Computed values

Fe7O12 (Im-3) by r²SCAN → magnetization M 0.00 μ_B/atom
ordered Hf0.5Zr0.5O2 (Pc), nearest-neighbor Sc_{Hf}–La_{Hf} pair, an ordered alloy by HSE (remark: the host may rearrange around La_Hf–Sc_Hf(0)) → Eb (neutral pair from neutral constituents, energy cost of separating the pair) 1.07 eV
BaLaPd10 (Pmmm) by r²SCAN → interband ε2 at 3 eV 12, interband ε2 at 5 eV 6.3
Fe3InSn5 (P6/mmm) by r²SCAN → interband ε2 at 3 eV 13, interband ε2 at 5 eV 6.8
BaIrF6 (R-3m) by r2SCAN shifted to the HSE06 gap → refractive index extrapolated to infinite wavelength 1.67, ε∞ 2.77, index of refraction at 589 nm 1.76, optical anisotropy Δn in the long-wavelength limit 0.068, birefringence (λ = 589 nm) 0.078, lowest photon energy with direct absorption coefficient α_dir ≥ 1 μm⁻¹ 2.23 eV
InSb2Se3 (P-3m1) by HSE → calculated Eg^SOC 0.05 eV
ilmenite-type AgBiO3, electron carriers by HSE06 with spin–orbit coupling → largest ratio of power factor to scattering time at 300 K 0.96 ×10¹⁰ W/(m K² s), largest ratio of power factor to scattering time at 600 K 3.2 ×10¹⁰ W/(m K² s), largest ratio of power factor to scattering time at 900 K 6.4 ×10¹⁰ W/(m K² s)
RbGaSi7Te12 (P1) by HSE → magnetization M 0.00 μ_B/atom